monoclinic Gd₂CoSi₂ (space group No. 12) was studied in r²SCAN, where its ΔE_hull equals 33 meV atom⁻¹, its cohesive energy per atom equals 5.14 eV/atom, its DOS(EF) equals 0.58 per eV per atom, its unrenormalized Sommerfeld coefficient γ0 equals 6.85 mJ/(mol K²) and its crystal density equals 7.38 g/cm³.
V3C (space group Pnma) was studied in r²SCAN, where its ΔE_hull equals 54 meV atom⁻¹, its cohesive energy per atom equals 5.78 eV/atom, its DOS(EF) equals 0.80 per eV per atom, its unrenormalized Sommerfeld coefficient γ0 equals 7.56 mJ/(mol K²) and its crystal density equals 6.29 g/cm³.
Within PBEsol+DMFT, tetragonal NiRhCo₈ (space group No. 83) is found to have an electronic specific heat coefficient of 160.1 mJ/(mol K²).
orthorhombic ZrNiSi (space group No. 62) was studied in PBEsol, where its softest optical mode frequency at q = 0 (negative if unstable) equals 143.1 cm-1, its isotropically averaged linear thermal expansion coefficient (TEC) at 300 K equals 7.982 ppm/°C, its Grüneisen parameter at 300 K equals 1.647, its heat capacity at 300 K under constant pressure equals 68.22 J/(mol K) and its entropy at 298.15 K equals 77.04 J/(mol K).
monoclinic Co₂Pt₂Ni₃ (space group No. 12) (ε_[010] = +0.8%, uniaxial) was studied in PBEsol+DMFT, where its electronic specific heat coefficient equals 106.75 mJ/(mol K²).
hexagonal CaNi₂Al (space group No. 194) was studied in first-order quasi-harmonic phonons in HSE06 (with r²SCAN's k-mesh correction), where its HSE06 direction-averaged linear CTE at 300 K equals 12.02 ppm/°C, its HSE06 mean CLTE, 300 K to 1000 K equals 12.7 ppm/°C, its average Grüneisen parameter at 300 K (HSE06) equals 1.04, its (∂P/∂T)_V at 300 K (HSE06) equals 2.24 MPa/K, its Reuss bound on the bulk modulus at 300 K calculated with the HSE06 hybrid functional equals 61.3 GPa and its HSE06 isobaric heat capacity at 300 K equals 94.8 J/(mol K).
monoclinic Ni₅Ge₃ (space group No. 15) was studied in r²SCAN, where its ΔE_hull equals 0.0 meV atom⁻¹, its cohesive energy per atom equals 4.63 eV/atom, its DOS(EF) equals 0.56 per eV per atom, its unrenormalized Sommerfeld coefficient γ0 equals 10.64 mJ/(mol K²) and its crystal density equals 8.77 g/cm³.
rhombohedral Ni₂CoFe₃(PO₄)₆ (space group No. 146) was studied in r²SCAN+U, where its ΔE_hull equals 79 meV atom⁻¹, its DOS(EF) equals 0.40 per eV per atom, its unrenormalized Sommerfeld coefficient γ0 equals 34.2 mJ/(mol K²) and its crystal density equals 3.55 g/cm³.
amorphous 39.2SiO₂–18.2B₂O₃–16.9Al₂O₃–25.7GeO₂ (mol%) was studied in r²SCAN+rVV10 (remark: a learned potential made the glass), where its vibrational entropy at 300 K equals 1.82 k_B per atom and its ZPE equals 102 meV atom⁻¹.
Within r²SCAN, monoclinic La₃Mg₇Al₄ (space group No. 12) is found to have a ΔE_hull of 44 meV atom⁻¹, a cohesive energy per atom of 2.97 eV/atom, a DOS(EF) of 0.37 per eV per atom, an unrenormalized Sommerfeld coefficient γ0 of 12.2 mJ/(mol K²) and a crystal density of 3.31 g/cm³.
Within r²SCAN, BaAl(PO4)2 (space group P-3m1) is found to have a ΔE_hull of 71 meV atom⁻¹, a cohesive energy per atom of 5.67 eV/atom, a DOS(EF) of 0.36 per eV per atom, an unrenormalized Sommerfeld coefficient γ0 of 10.1 mJ/(mol K²) and a crystal density of 3.62 g/cm³.
Within r²SCAN, orthorhombic Fe₃Co₂Pt₃ (space group No. 71) is found to have a ΔE_hull of 70 meV atom⁻¹, a cohesive energy per atom of 5.28 eV/atom, a DOS(EF) of 0.66 per eV per atom, an unrenormalized Sommerfeld coefficient γ0 of 12.48 mJ/(mol K²), a crystal density of 13.76 g/cm³ and a SOC-corrected formation energy of -0.208 eV/atom.
Tm2O2(CN2) (space group P-3m1) was studied in r²SCAN, where its isochoric molar heat capacity at 50 K equals 21.0 J/(mol K), its isochoric molar heat capacity at 100 K equals 56.7 J/(mol K), its isochoric molar heat capacity at 200 K equals 102.2 J/(mol K), its isochoric molar heat capacity at 298 K equals 125.3 J/(mol K), its isochoric molar heat capacity at 600 K equals 153.3 J/(mol K) and its isochoric molar heat capacity at 1000 K equals 164.5 J/(mol K).
monoclinic Ge₂SiO₆ (space group No. 15) was studied in r²SCAN, where its S_vib at 50 K equals 17.1 J/(mol K), its S_vib at 100 K equals 47.7 J/(mol K), its S_vib at 200 K equals 108.9 J/(mol K), its S_vib at 298 K equals 161.1 J/(mol K), its S_vib at 600 K equals 282.6 J/(mol K) and its S_vib at 1000 K equals 387.9 J/(mol K).
tetragonal ScNbNi₁₄ (space group No. 123) was studied in r²SCAN, where its ΔE_hull equals 47 meV atom⁻¹, its cohesive energy per atom equals 4.85 eV/atom, its DOS(EF) equals 1.05 per eV per atom, its unrenormalized Sommerfeld coefficient γ0 equals 39.8 mJ/(mol K²) and its crystal density equals 8.75 g/cm³.
tetragonal SrYAu₂ (space group No. 123) was studied in r²SCAN, where its ΔE_hull equals 47 meV atom⁻¹, its cohesive energy per atom equals 4.03 eV/atom, its DOS(EF) equals 0.75 per eV per atom, its unrenormalized Sommerfeld coefficient γ0 equals 7.12 mJ/(mol K²), its crystal density equals 9.35 g/cm³ and its SOC-corrected formation energy equals -0.863 eV/atom.